{"compound": "Sn4CdS4Te", "space_group": "I4/m, tetragonal", "method": "SevenNet-l3i5 (machine-learned potential)", "cell volume V (Z = 2) [Å³]": 514.5}
{"compound": "Mg6In2N", "space_group": "Fm-3m, cubic", "method": "DFT-LDA", "cell volume V [Å³]": 669.5, "number of formula units Z": 4}
{"compound": "LaMgGa4", "space_group": "P6/mmm, hexagonal", "method": "PET-OMAD-S (machine-learned potential)", "cell volume V [Å³]": 118.6, "number of atoms in the cell": 6}
{"compound": "Hf2AgN", "space_group": "P6_3/mmc, hexagonal", "method": "hybrid DFT (HSE06)", "cell volume V [Å³]": 129.8, "number of atoms in the cell": 8, "volume per atom [Å³]": 16.22}
{"compound": "Mg2YAg", "space_group": "F-43m, cubic", "method": "DFT (r2SCAN)", "cell volume V (Z = 4) [Å³]": 355.9}
{"compound": "Pd2Be2Ge", "space_group": "I4/mmm, tetragonal", "method": "DFT (r2SCAN)", "cell volume V (10 atoms) [Å³]": 129.2}
{"compound": "Sr2AgP", "space_group": "R-3m, rhombohedral", "method": "DFT-LDA", "cell volume V (hexagonal axes, Z = 3) [Å³]": 359.0, "volume per atom [Å³]": 29.92}
{"compound": "In7GaTe3Se5", "space_group": "P3m1, trigonal", "method": "rev-vdW-DF2", "cell volume V [Å³]": 507.2, "number of formula units Z": 1}
{"compound": "SrNi2Ge", "space_group": "P63/mmc", "method": "DFT (r2SCAN)", "cell volume V [Å³]": 152.2, "number of formula units Z": 2}
{"compound": "ReMn", "space_group": "Pm-3m, cubic", "method": "DFT (r2SCAN)", "cell volume V (Z = 1) [Å³]": 27.22}
{"compound": "Na2NpS3", "space_group": "C2/m, monoclinic", "method": "DFT (r2SCAN)", "cell volume V (24 atoms) [Å³]": 554.9}
{"compound": "eta-TiNi3", "method": "PET-OMat (a learned potential that was trained on PBE), at its own relaxed structure and not DFT's", "cell volume V (Z = 4) [Å³]": 186.6}
{"compound": "Ca2Pd2Ag", "space_group": "Immm", "method": "MACE-MPA-0 (machine-learned potential)", "cell volume V (10 atoms) [Å³]": 227.2, "volume per atom [Å³]": 22.72}
{"compound": "MoCo10B3", "space_group": "Fm-3m, cubic", "method": "DFT (r2SCAN)", "cell volume V [Å³]": 1112, "number of atoms in the cell": 112}
{"compound": "Ta13O33", "space_group": "P2/m, monoclinic", "method": "DFT (r2SCAN)", "cell volume V (46 atoms) [Å³]": 565.8}
{"compound": "TiAg2Al", "space_group": "Fm-3m", "method": "SOGGA", "cell volume V [Å³]": 255.5, "number of atoms in the cell": 16}
{"compound": "Zr6Zn7", "space_group": "R-3m, rhombohedral", "method": "DFT (PBEsol)", "cell volume V (hexagonal axes, 39 atoms) [Å³]": 669.6}
{"compound": "Li4TaNbV2S8", "space_group": "Imm2", "method": "MACE-MPA-0 (machine-learned potential)", "cell volume V [Å³]": 501.2, "number of atoms in the cell": 32}
{"compound": "AlTaO4", "space_group": "I41md", "method": "MACE-MPA-0 (machine-learned potential)", "cell volume V (24 atoms) [Å³]": 255.0}
{"compound": "N2S3O", "space_group": "Cc, monoclinic", "method": "rVV10", "cell volume V [Å³]": 439.3, "number of formula units Z": 4}
{"compound": "BiPd", "space_group": "Cmc21", "method": "SevenNet-0 (machine-learned potential)", "cell volume V [Å³]": 704.5, "number of atoms in the cell": 32}
{"compound": "Ba(N3)2", "space_group": "C2/m, monoclinic", "method": "hybrid DFT (HSE06)", "cell volume V [Å³]": 219.4, "number of atoms in the cell": 14, "volume per atom [Å³]": 15.67}
{"compound": "Hf3Ti3Mo2N4", "space_group": "C2", "method": "DFT (r2SCAN)", "cell volume V (24 atoms) [Å³]": 327.6}
{"compound": "Pb2SnHgTe4", "space_group": "Cmmm, orthorhombic", "method": "PET-MAD-S 1.6 (machine-learned potential)", "cell volume V (16 atoms) [Å³]": 528.0}